{"compound": "La2Mg6In3", "space_group": "P-62m", "method": "DFT-r2SCAN", "cell volume [Å³]": 296.3, "number of formula units Z": 1}
{"compound": "Ba2PtSe", "space_group": "R-3m", "method": "r2SCAN+rVV10", "volume of the conventional unit cell (hexagonal axes, 12 atoms) [Å³]": 408.6}
{"compound": "CuH4CoO4", "space_group": "P-1", "method": "rVV10", "volume of the unit cell [Å³]": 82.89, "number of atoms in the cell": 10, "volume per atom [Å³]": 8.289}
{"compound": "HfZrNiS4", "space_group": "Cm, No. 8", "method": "AM05+U", "cell volume V (14 atoms) [Å³]": 254.1}
{"compound": "SrCaFe2O5", "space_group": "Pna21, No. 33", "method": "r2SCAN+U", "unit cell volume (36 atoms) [Å³]": 468.4}
{"compound": "Hf2PdAs4", "space_group": "P-4m2, No. 115", "method": "PET-OMAD-S (machine-learned potential)", "cell volume V (Z = 1) [Å³]": 128.1}
{"compound": "Ca2ZnHgAs2", "space_group": "Cm", "method": "HISS", "conventional cell volume [Å³]": 292.0, "number of formula units Z": 2, "volume per atom [Å³]": 24.34}
{"compound": "Zr2Zn2Ag2InAl", "space_group": "P-4m2, No. 115", "method": "MACE-MPA-0 (machine-learned potential)", "cell volume V [Å³]": 145.1, "number of atoms in the cell": 8}
{"compound": "PbMgS2", "space_group": "P3m1, No. 156", "method": "PBE+U", "volume of the unit cell [Å³]": 115.3, "number of atoms in the cell": 4}
{"compound": "rhombohedral perovskite lanthanum aluminum oxide", "method": "DFT-HSE06", "conventional cell volume (hexagonal axes) [Å³]": 325.2, "number of formula units Z": 6}
{"compound": "NbRh2Al3", "space_group": "P4/mmm, No. 123", "method": "DFT-r2SCAN", "unit cell volume (Z = 1) [Å³]": 86.13}
{"compound": "LaYPt4Ge4", "space_group": "P4mm, No. 99", "method": "DFT-PBEsol", "volume of the unit cell (Z = 1) [Å³]": 186.1}
{"compound": "Cd3Zn3S5Se", "space_group": "Pmm2, No. 25", "method": "DFT-PBEsol", "cell volume V [Å³]": 218.7, "number of atoms in the cell": 12}
{"compound": "Hf5Nb3", "space_group": "C2/m, No. 12", "method": "DFT-r2SCAN", "volume of the conventional unit cell [Å³]": 3315, "number of atoms in the cell": 160}
{"compound": "Mo2Ru3Co", "space_group": "Cm, No. 8", "method": "DFT-PBEsol", "unit cell volume [Å³]": 161.9, "number of atoms in the cell": 12, "volume per atom [Å³]": 13.49}
{"compound": "LiScGe", "space_group": "P63mc, No. 186", "method": "DFT-r2SCAN", "unit cell volume (6 atoms) [Å³]": 102.5, "volume per atom [Å³]": 17.08}
{"compound": "ZrCl4", "space_group": "P2/c", "method": "PBE+D3(BJ)", "unit-cell volume [Å³]": 275.5, "number of atoms in the cell": 10, "volume per atom [Å³]": 27.55}
{"compound": "Ga3In2Bi5", "space_group": "I-4m2, No. 119", "method": "DFT-HSE06", "cell volume V (20 atoms) [Å³]": 690.9}
{"compound": "BaFCl", "space_group": "P4/nmm, No. 129", "method": "PBEsol+D3", "unit cell volume (Z = 2) [Å³]": 133.9}
{"compound": "dipalladium silicide", "space_group": "I4/mmm, No. 139", "method": "MACE-MPA-0 (machine-learned potential)", "remark": "doubtful", "unit cell volume [Å³]": 94.18, "number of atoms in the cell": 6}
{"compound": "AuSbTe", "space_group": "C2/m, No. 12", "method": "HSEsol+SOC", "conventional cell volume [Å³]": 317.8, "number of formula units Z": 4}
{"compound": "Cs2LiSrCl5", "space_group": "Cmc21, No. 36", "method": "r2SCAN+rVV10", "volume of the unit cell (Z = 4) [Å³]": 1164}
{"compound": "Gd3GaBr3", "space_group": "Pm-3m, No. 221", "method": "DFT-r2SCAN", "cell volume [Å³]": 200.8, "number of formula units Z": 1}
{"compound": "La4CoNi", "space_group": "P21/m", "method": "DFT-r2SCAN", "unit cell volume (12 atoms) [Å³]": 349.9}